Crystal, Symmetry, Method, Result
monoclinic Al₂Br₈Ti, C2/c, r2SCAN+U+rVV10, field gradient Vzz (Al) -1.41 ×10²¹ V/m²; field gradient's asymmetry (Al) 0.29; quadrupole coupling size (Al) 5.00 MHz; highest NQR line (Al) 1.48 MHz; field gradient Vzz (Ti) 4.46 ×10²¹ V/m²; field gradient's asymmetry (Ti) 0.47
cubic Cs₃F₃H₁₂N₄, I4̄3d, r2SCAN, field gradient Vzz (Cs) -0.78 ×10²¹ V/m²; field gradient's asymmetry (Cs) 0.00; quadrupole coupling size (Cs) 0.065 MHz; highest NQR line (Cs) 0.014 MHz; field gradient Vzz (N) -6.92 ×10²¹ V/m²; field gradient's asymmetry (N) 0.00
Ta3Ru4Sn, Pmmm, r2SCAN, field gradient Vzz (Sn) 5.99 ×10²¹ V/m²; field gradient's asymmetry (Sn) 0.65
monoclinic CaCu₁₁Ni, C2/m, r2SCAN, field gradient Vzz (Ca) -0.57 ×10²¹ V/m²; field gradient's asymmetry (Ca) 0.51; quadrupole coupling size (Ca) 0.560 MHz; highest NQR line (Ca) 0.117 MHz; field gradient Vzz (Ni) -2.48 ×10²¹ V/m²; field gradient's asymmetry (Ni) 0.83
monoclinic Br₈KMnPb₂, P2/m, r2SCAN+U+rVV10, field gradient Vzz (K) 1.26 ×10²¹ V/m²; field gradient's asymmetry (K) 0.41; quadrupole coupling size (K) 1.84 MHz; highest NQR line (K) 0.945 MHz; field gradient Vzz (Pb) 4.89 ×10²¹ V/m²; field gradient's asymmetry (Pb) 0.93
monoclinic Hf₄InZr, C2/m, r2SCAN, field gradient Vzz (Zr) -8.19 ×10²¹ V/m²; field gradient's asymmetry (Zr) 0.11; quadrupole coupling size (Zr) 34.8 MHz; highest NQR line (Zr) 10.4 MHz; field gradient Vzz (In) 1.18 ×10²¹ V/m²; field gradient's asymmetry (In) 0.57
orthorhombic Se₂Y₅Zn₂, Cmce, r2SCAN, field gradient Vzz (Zn) 2.70 ×10²¹ V/m²; field gradient's asymmetry (Zn) 0.28; quadrupole coupling size (Zn) 7.98 MHz; highest NQR line (Zn) 2.36 MHz; field gradient Vzz (Se) -2.18 ×10²¹ V/m²; field gradient's asymmetry (Se) 0.80
tetragonal AlNi₄, I4/m, r2SCAN, field gradient Vzz (Ni) -1.55 ×10²¹ V/m²; field gradient's asymmetry (Ni) 0.29; quadrupole coupling size (Ni) 6.07 MHz; highest NQR line (Ni) 3.08 MHz; field gradient Vzz (Al) 0.21 ×10²¹ V/m²; field gradient's asymmetry (Al) 0.00
orthorhombic Br₂GeSe, Pnna, r2SCAN+rVV10, field gradient Vzz (Br) 55.7 ×10²¹ V/m²; field gradient's asymmetry (Br) 0.08; quadrupole coupling size (Br) 416 MHz; highest NQR line (Br) 208 MHz
Hf3BSe3, P21/m, r2SCAN, field gradient Vzz (B) -0.08 ×10²¹ V/m²; field gradient's asymmetry (B) 0.20; quadrupole coupling size (B) 0.081 MHz; highest NQR line (B) 0.041 MHz
monoclinic C₂₀H₁₄Br₂, P2₁/c, r2SCAN+rVV10, field gradient Vzz (Br) 73.2 ×10²¹ V/m²; field gradient's asymmetry (Br) 0.09; quadrupole coupling size (Br) 546 MHz; highest NQR line (Br) 274 MHz
tetragonal Cs₂I₄Po, I4/mmm, r2SCAN+rVV10, field gradient Vzz (Cs) -0.48 ×10²¹ V/m²; field gradient's asymmetry (Cs) 0.00; quadrupole coupling size (Cs) 0.040 MHz; highest NQR line (Cs) 0.008 MHz; field gradient Vzz (Po) -310 ×10²¹ V/m²; field gradient's asymmetry (Po) 0.00
BaZnMoF7, P21/c, r2SCAN+U, field gradient Vzz (Ba) -5.29 ×10²¹ V/m²; field gradient's asymmetry (Ba) 0.82; quadrupole coupling size (Ba) 30.2 MHz; highest NQR line (Ba) 16.7 MHz; field gradient Vzz (Zn) -4.02 ×10²¹ V/m²; field gradient's asymmetry (Zn) 0.31
TaRuRhPt, Pmmm, r2SCAN, field gradient Vzz (Ta) -1.28 ×10²¹ V/m²; quadrupole coupling size (Ta) 98.5 MHz; field gradient Vzz (Ru) -3.84 ×10²¹ V/m²
RaYF5, C2/c, r2SCAN, field gradient Vzz (Ra) 10.5 ×10²¹ V/m²; field gradient's asymmetry (Ra) 0.90; field gradient Vzz (Y) -5.12 ×10²¹ V/m²; field gradient's asymmetry (Y) 0.79
tetragonal potassium chromium trifluoride, -, r2SCAN+U, field gradient Vzz (K) -0.179 ×10²¹ V/m²; field gradient's asymmetry (K) 0.00; quadrupole coupling size (K) 0.261 MHz; highest NQR line (K) 0.131 MHz; field gradient Vzz (Cr) -5.16 ×10²¹ V/m²; field gradient's asymmetry (Cr) 0.21
VPdAu, I4mm, r2SCAN, field gradient Vzz (V) 0.50 ×10²¹ V/m²; quadrupole coupling size (V) 0.632 MHz; highest NQR line (V) 0.129 MHz; field gradient Vzz (Pd) 3.37 ×10²¹ V/m²; field gradient's asymmetry (Pd) 0.05
Nb14WAu, Cmmm, r2SCAN, field gradient Vzz (W) 34.3 ×10²¹ V/m²
orthorhombic Au₂LaZn, Cmcm, r2SCAN, field gradient Vzz (La) -2.56 ×10²¹ V/m²; field gradient's asymmetry (La) 0.45; quadrupole coupling size (La) 12.8 MHz; highest NQR line (La) 2.68 MHz; field gradient Vzz (Zn) 3.84 ×10²¹ V/m²; field gradient's asymmetry (Zn) 0.20
tetragonal AgZnZr₂, P4mm, r2SCAN, field gradient Vzz (Ag) -3.85 ×10²¹ V/m²; field gradient's asymmetry (Ag) 0.00; field gradient Vzz (Zn) -1.39 ×10²¹ V/m²; field gradient's asymmetry (Zn) 0.00; quadrupole coupling size (Zn) 4.10 MHz; highest NQR line (Zn) 1.23 MHz
monoclinic Hf₂Si₄Ta₃, P2₁/c, r2SCAN, field gradient Vzz (Hf) 6.89 ×10²¹ V/m²; field gradient's asymmetry (Hf) 0.50; quadrupole coupling size (Hf) 561 MHz; highest NQR line (Hf) 117 MHz
tetragonal FeGaNb₄, P4/mcc, r2SCAN, field gradient Vzz (Nb) 4.80 ×10²¹ V/m²; field gradient's asymmetry (Nb) 0.36; quadrupole coupling size (Nb) 37.1 MHz; highest NQR line (Nb) 6.12 MHz; field gradient Vzz (Fe) 0.50 ×10²¹ V/m²; field gradient's asymmetry (Fe) 0.00
tetragonal ordered CaIn₀.₇₅Al₀.₂₅, P4/mmm, r2SCAN, field gradient Vzz (Al) 0.31 ×10²¹ V/m²; field gradient's asymmetry (Al) 0.00; quadrupole coupling size (Al) 1.11 MHz; highest NQR line (Al) 0.334 MHz
triclinic Ag₄F₇Na, P1, r2SCAN, field gradient Vzz (Na) -0.63 ×10²¹ V/m²; field gradient's asymmetry (Na) 0.50; quadrupole coupling size (Na) 1.58 MHz; highest NQR line (Na) 0.822 MHz
CaAs2O6, P-31m, r2SCAN, field gradient Vzz (Ca) -2.51 ×10²¹ V/m²; field gradient's asymmetry (Ca) 0.00; quadrupole coupling size (Ca) 2.48 MHz; highest NQR line (Ca) 0.531 MHz; field gradient Vzz (As) 1.34 ×10²¹ V/m²; field gradient's asymmetry (As) 0.00
monoclinic K₂Co(HPO₃)₂·2H₂O, C2/m, r2SCAN+U, field gradient Vzz (K) -2.50 ×10²¹ V/m²; field gradient's asymmetry (K) 0.95; quadrupole coupling size (K) 3.65 MHz; highest NQR line (K) 2.08 MHz; field gradient Vzz (Co) 9.07 ×10²¹ V/m²; field gradient's asymmetry (Co) 0.86
orthorhombic C₆H₁₃ClN₂, Cmc2₁, r2SCAN+rVV10, field gradient Vzz (Cl) 3.54 ×10²¹ V/m²; field gradient's asymmetry (Cl) 0.01; quadrupole coupling size (Cl) 7.00 MHz; highest NQR line (Cl) 3.50 MHz
orthorhombic FeNiSi, Pnma, r2SCAN, field gradient Vzz (Fe) -3.96 ×10²¹ V/m²; field gradient's asymmetry (Fe) 0.08; field gradient Vzz (Ni) -0.41 ×10²¹ V/m²; field gradient's asymmetry (Ni) 0.89; quadrupole coupling size (Ni) 1.59 MHz; highest NQR line (Ni) 0.896 MHz
hexagonal Cr₃IrNb₂, P6₃/mmc, r2SCAN, field gradient Vzz (Nb) 1.69 ×10²¹ V/m²; field gradient's asymmetry (Nb) 0.87; quadrupole coupling size (Nb) 13.1 MHz; highest NQR line (Nb) 2.04 MHz; field gradient Vzz (Cr) -1.71 ×10²¹ V/m²; field gradient's asymmetry (Cr) 0.42
orthorhombic AgBr₄RbTl₂, Cmcm, r2SCAN+rVV10, field gradient Vzz (Rb) -1.11 ×10²¹ V/m²; field gradient's asymmetry (Rb) 0.09; quadrupole coupling size (Rb) 3.58 MHz; highest NQR line (Rb) 1.79 MHz; field gradient Vzz (Tl) 2.63 ×10²¹ V/m²; field gradient's asymmetry (Tl) 0.79
ZnCoGeO4, P4122, r2SCAN+U, field gradient Vzz (Zn) 2.39 ×10²¹ V/m²; field gradient's asymmetry (Zn) 0.91; quadrupole coupling size (Zn) 7.05 MHz; highest NQR line (Zn) 1.89 MHz; field gradient Vzz (Co) -11.5 ×10²¹ V/m²; field gradient's asymmetry (Co) 0.15
rhombohedral Ba₄Fe₃NiO₁₂, R3̄m, r2SCAN+U, field gradient Vzz (Ni) 0.68 ×10²¹ V/m²; field gradient's asymmetry (Ni) 0.00; quadrupole coupling size (Ni) 2.64 MHz; highest NQR line (Ni) 1.32 MHz